DFT results

NiSi9 in R-3m | r2SCAN meta-GGA | theoretical density 2.85 g cm⁻³ | formation energy ΔEcp relative to the most competing phases 14 meV/atom | cohesive energy of the solid 4.76 eV/atom | total density of states (TDOS) at EF 0.07 per eV per atom
aluminium antimonide (AlSb) | r2SCAN+rVV10 | theoretical density 4.23 g cm⁻³ | formation energy ΔEcp relative to the most competing phases -232 meV/atom | cohesive energy of the solid 3.50 eV/atom [experiment: density 4.218 g/cm³ (sphalerite), cohesive energy 160 kcal/mol (ZnS type, atomization enthalpy at 298 K, thermochemical cycle)]
monoclinic Ni₂Co₃O₈ in No. 12 | r2SCAN meta-GGA | theoretical density 5.85 g cm⁻³ | formation energy ΔEcp relative to the most competing phases 27 meV/atom | cohesive energy of the solid 4.71 eV/atom | total density of states (TDOS) at EF 0.19 per eV per atom
orthorhombic Rb₁₂Au₅Bi in No. 71 | r2SCAN meta-GGA | theoretical density 4.50 g cm⁻³ | formation energy ΔEcp relative to the most competing phases 41 meV/atom | cohesive energy of the solid 1.83 eV/atom | total density of states (TDOS) at EF 0.35 per eV per atom
hexagonal Re₃CN in No. 186 | r2SCAN meta-GGA | theoretical density 17.83 g cm⁻³ | formation energy ΔEcp relative to the most competing phases 189 meV/atom | cohesive energy of the solid 6.90 eV/atom | total density of states (TDOS) at EF 0.48 per eV per atom
hexagonal Mn₆Ge₂B in No. 189 | r2SCAN meta-GGA | theoretical density 7.01 g cm⁻³
amorphous Si79Al21 oxynitride with 13% N | r2SCAN+rVV10 (remark: a learned potential made the glass) | density (d) 2.485 g cm⁻³ | E-modulus 96.033 GPa | mean coordination of the cations 4.028 | average bond distance 1.668 angstrom | formation energy relative to the pure elements -2.710 eV/atom
orthorhombic ZnGaGeN₃ in No. 20 | r2SCAN meta-GGA | theoretical density 6.10 g cm⁻³ | formation energy ΔEcp relative to the most competing phases 13 meV/atom | cohesive energy of the solid 4.19 eV/atom
HfV4Mn5 in P4/mmm | r2SCAN meta-GGA | theoretical density 7.65 g cm⁻³
monoclinic calcium metavanadate (CaV₂O₆) in No. 12 | r2SCAN meta-GGA | theoretical density 3.10 g cm⁻³ | formation energy ΔEcp relative to the most competing phases -12 meV/atom | cohesive energy of the solid 5.98 eV/atom
tetragonal SrFeIrAs₂ in No. 119 | r2SCAN meta-GGA | theoretical density 8.10 g cm⁻³
trigonal Cs₂KBaPb₂Po(CO₃)₂F₃ in No. 156 | r2SCAN meta-GGA | theoretical density 5.25 g cm⁻³ | cohesive energy of the solid 4.68 eV/atom